thermessaite (AlF3K2O4S), evaluated at temperature T = 300 K
functional: r²SCAN
frequency below which heat is carried in 100 nm grains (90%): 481 cm-1

(11-3)-oriented CoCrO6Y2 surface in P21/c, no. 14, terminated by 3 O over O, from the bulk band edges
functional: r2SCAN+U
surface ionization energy: 5.95 eV

Pd8Ti in I4/mmm, no. 139
functional: r²SCAN
states at the Fermi level per eV per atom of its element (Ti 3d): 0.41
states at the Fermi level per eV per atom of its element (Pd 4d): 0.86

B6Cr2Th in Immm, no. 71
functional: r²SCAN
states at Fermi level with spin-orbit coupling: 0.29 per eV per atom

wolframite-type scandium tantalate, Ta interstitial
functional: DD-RSH-CAM
remark: further charges may be stable
transition level above valence band (+5/+3): 3.94 eV
transition level below conduction band (+5/+3): 3.13 eV
transition level above valence band (+3/+2): 4.61 eV
transition level below conduction band (+3/+2): 2.47 eV
transition level above valence band (+2/+1): 4.73 eV
transition level below conduction band (+2/+1): 2.35 eV

CsFeO8S2 in P-3, no. 147
functional: HSE06
computed least direct gap: 3.72 eV

NiSc3 in Immm, no. 71
functional: r²SCAN
field gradient Vzz (Ni): -5.32 ×10²¹ V/m²
field gradient's asymmetry (Ni): 0.71
quadrupole coupling size (Ni): 20.8 MHz
highest NQR line (Ni): 11.3 MHz

Ga3AlBAs5 in R3m
functional: HISS
computed band gap: 1.05 eV